Computed values

r²SCAN+SOC run on aluminum fluoride (AlF3) in Cmcm, no. 63 finished: r2SCAN gap with the coupling = 8.91 eV; vs measured: AlF3 (R-3c): band gap 11.0 eV (approximate value)
r²SCAN+SOC run on As1 P1 Sn1 Zn1 in Cc, no. 9 finished: r2SCAN gap with the coupling = 0.71 eV
r²SCAN+SOC run on C12H18N2O4 in P21 finished: r2SCAN gap with the coupling = 4.41 eV
r²SCAN+SOC run on Br1 I1 O2 Sc2 in C2/m, no. 12 finished: r2SCAN gap with the coupling = 2.79 eV
r²SCAN+SOC run on As2 K3 La1 O8 in P21, no. 4 finished: r2SCAN gap with the coupling = 4.90 eV
r²SCAN+SOC run on lithium thallium silver fluoride (LiTl2AgF8) in P-1, no. 2 finished: r2SCAN gap with the coupling = 0.07 eV
r²SCAN+SOC run on KBa2ReO6 in P21/c finished: r2SCAN gap with the coupling = 2.48 eV
r²SCAN+SOC run on Hf2 O12 P3 Rb1 in R-3c, no. 167 finished: r2SCAN gap with the coupling = 5.80 eV
r²SCAN+SOC run on Y(HCO2)3 in R3m finished: r2SCAN gap with the coupling = 4.56 eV
r²SCAN+SOC run on cesium gold arsenide (Cs3Au3As2) in R-3m, no. 166 finished: r2SCAN gap with the coupling = 1.46 eV
r²SCAN+SOC run on C6H18N4O7S2 in P-1, no. 2 finished: r2SCAN gap with the coupling = 3.96 eV
r²SCAN+SOC run on Mg3Al2N4 in C2/c finished: r2SCAN gap with the coupling = 3.47 eV
r²SCAN+SOC run on Br1 F2 I1 Ra2 in P4mm, no. 99 finished: r2SCAN gap with the coupling = 4.75 eV
r²SCAN+SOC run on potassium gold iodide (K4AuI3) in Cmmm, no. 65 finished: r2SCAN gap with the coupling = 3.43 eV
r²SCAN+SOC run on C4H14Al2N2O10P2 in P21/c, no. 14 finished: r2SCAN gap with the coupling = 6.01 eV
r²SCAN+SOC run on C11H9Cl2NO6 in P-1, no. 2 finished: r2SCAN gap with the coupling = 1.55 eV
r²SCAN+SOC run on sodium lithium aluminum telluride (NaLiAl2Te4) in I-4, no. 82 finished: r2SCAN gap with the coupling = 2.67 eV
r²SCAN+SOC run on At2 Br2 Pt1 in Cmmm, no. 65 finished: r2SCAN gap with the coupling = 0.00 eV
r²SCAN+SOC run on CsTl5Br6 in C2/m finished: r2SCAN gap with the coupling = 2.65 eV
r²SCAN+SOC run on niobium technetium sulfide (NbTcS4) in Pm, no. 6 finished: r2SCAN gap with the coupling = 0.44 eV
r²SCAN+SOC run on C12H16CdN2O10 in P-1, no. 2 finished: r2SCAN gap with the coupling = 3.20 eV
r²SCAN+SOC run on Al2 Ba3 Cl2 O5 in I213, no. 199 finished: r2SCAN gap with the coupling = 4.95 eV
r²SCAN+SOC run on Br5 Cl1 Rb2 Ti1 in I4mm, no. 107 finished: r2SCAN gap with the coupling = 1.60 eV
r²SCAN+SOC run on Rb2MgIBr3 in Immm finished: r2SCAN gap with the coupling = 3.98 eV